Calculated properties

formula; space group; experimental value; theory; result
perovskite-type BDyRh3; -; -; r²SCAN; "shear modulus 94.3 GPa; Young's modulus 244 GPa; Poisson ratio 0.29; density 11.1 g/cm³; hydrostatic bulk modulus 197 GPa; universal anisotropy index 0.33"
monoclinic C6H6CdN8O4; C2/c; -; r²SCAN+rVV10; "shear modulus 9.4 GPa; Young's modulus 24.9 GPa; Poisson ratio 0.33; density 2.31 g/cm³; hydrostatic bulk modulus 19.6 GPa; universal anisotropy index 4.0"
PdSe; P42/m; density 7.8 g/cm³; r²SCAN; "shear modulus 24.8 GPa; Young's modulus 68.9 GPa; Poisson ratio 0.39; density 7.68 g/cm³; hydrostatic bulk modulus 103 GPa; universal anisotropy index 0.98"
Cu8In4Al4Te15S; P1; -; r²SCAN; "shear modulus 24 GPa; Young's modulus 63 GPa"
orthorhombic CoLa2N; Immm; -; r²SCAN+rVV10; "shear modulus 22.2 GPa; Young's modulus 58.8 GPa; Poisson ratio 0.32; density 6.09 g/cm³; hydrostatic bulk modulus 48.6 GPa; universal anisotropy index 4.5"
tetragonal NiY2Zn7; P-4m2; -; r²SCAN; "shear modulus 18.5 GPa; Young's modulus 52.1 GPa; Poisson ratio 0.40; density 6.70 g/cm³; hydrostatic bulk modulus 89.1 GPa; universal anisotropy index 5.4"
tetragonal Mo2NbVW4; P-4m2; -; r²SCAN; "shear modulus 121 GPa; Young's modulus 317 GPa; Poisson ratio 0.31; density 14.1 g/cm³; hydrostatic bulk modulus 275 GPa; universal anisotropy index 0.22"
V5Cr4Ga; P4/mmm; -; r²SCAN; "shear modulus 59.4 GPa; Young's modulus 154 GPa; Poisson ratio 0.29; density 6.78 g/cm³; hydrostatic bulk modulus 124 GPa; universal anisotropy index 0.73"
orthorhombic Bi4Ca4Sr3; Immm; -; r²SCAN+rVV10; "shear modulus 18.4 GPa; Young's modulus 46.6 GPa; Poisson ratio 0.27; density 5.34 g/cm³; hydrostatic bulk modulus 33.1 GPa; universal anisotropy index 0.49"
orthorhombic ordered Sc0.5Al0.5N; Pmc2_1; -; r²SCAN; "shear modulus 57 GPa; Young's modulus 152 GPa"
rhombohedral FeIr3Zr2; R-3m; -; r²SCAN; "shear modulus 107 GPa; Young's modulus 279 GPa; Poisson ratio 0.30; density 13.8 g/cm³; hydrostatic bulk modulus 228 GPa; universal anisotropy index 0.31"
monoclinic MgNiY; C2/m; -; r²SCAN; "shear modulus 24.8 GPa; Young's modulus 66.0 GPa; Poisson ratio 0.33; density 4.63 g/cm³; hydrostatic bulk modulus 63.6 GPa; universal anisotropy index 2.0"
orthorhombic Mg5MoRh6; Immm; -; r²SCAN; "shear modulus 73.2 GPa; Young's modulus 188 GPa; Poisson ratio 0.28; density 7.83 g/cm³; hydrostatic bulk modulus 143 GPa; universal anisotropy index 0.13"
B7FMn3O13 boracite; -; -; r²SCAN+U; "shear modulus 83.9 GPa; Young's modulus 210 GPa; Poisson ratio 0.25; density 3.38 g/cm³; hydrostatic bulk modulus 137 GPa; universal anisotropy index 0.16"
orthorhombic Ni5O19Sr10; Immm; -; r²SCAN+U; "shear modulus 65 GPa; Young's modulus 163 GPa"
tetragonal F6MgSr2; I4/mmm; -; r²SCAN; "shear modulus 34.4 GPa; Young's modulus 89.0 GPa; Poisson ratio 0.29; density 4.36 g/cm³; hydrostatic bulk modulus 70.8 GPa; universal anisotropy index 0.76"
tetragonal Al3ZnZr12; P4/mmm; -; r²SCAN; "shear modulus 55.5 GPa; Young's modulus 141 GPa; Poisson ratio 0.27; density 6.18 g/cm³; hydrostatic bulk modulus 101 GPa; universal anisotropy index 0.53"
monoclinic INbS4; C2/c; -; r²SCAN+rVV10; "shear modulus 8.9 GPa; Young's modulus 23.6 GPa; Poisson ratio 0.32; density 3.73 g/cm³; hydrostatic bulk modulus 16.2 GPa; universal anisotropy index 29"
hexagonal MnNi6Zn; P-6m2; -; r²SCAN; "shear modulus 78.2 GPa; Young's modulus 206 GPa; Poisson ratio 0.31; density 8.80 g/cm³; hydrostatic bulk modulus 185 GPa; universal anisotropy index 0.31"
tetragonal ordered TaW0.8Mo0.2; P4/mmm; -; r²SCAN; "shear modulus 72.5 GPa; Young's modulus 199 GPa; Poisson ratio 0.37; density 17.2 g/cm³; hydrostatic bulk modulus 253 GPa; universal anisotropy index 0.16"
tetragonal Al8Mn4Tb; I4/mmm; -; r²SCAN; "shear modulus 82.8 GPa; Young's modulus 193 GPa; Poisson ratio 0.17; density 4.90 g/cm³; hydrostatic bulk modulus 96.0 GPa; universal anisotropy index 0.11"
orthorhombic Co2GaLaN; Cmcm; -; r²SCAN; "shear modulus 63.7 GPa; Young's modulus 163 GPa; Poisson ratio 0.28; density 7.57 g/cm³; hydrostatic bulk modulus 120 GPa; universal anisotropy index 0.32"
hexagonal B3NPbScYZr; P-6m2; -; PBEsol; "shear modulus 93 GPa; Young's modulus 226 GPa"
monoclinic B2Li2Se5; C2/c; -; r²SCAN+rVV10; "shear modulus 33 GPa; Young's modulus 82 GPa"